Computed values

formula & space group & system & method & r2SCAN logarithmically averaged phonon energy ħω_log, with the spin-orbit coupling correction if any [meV] & London magnetic penetration depth of the defect-free crystal (r2SCAN plus any SOC correction) [nm] & coherence length ξ of the defect-free superconductor from r2SCAN, with any correction for spin-orbit interaction [nm] & relative spread of the superconducting gap over the Fermi surface (r2SCAN, with any SOC correction) [%] & electron–phonon coupling constant times mean square phonon energy (r2SCAN, including any spin–orbit correction) [meV²] \\
\hline
V2Mo & P-3m1 & spin-orbit: if heavy & r2SCAN meta-GGA & 23.3 & 42 & 117 & 40 & 392 \\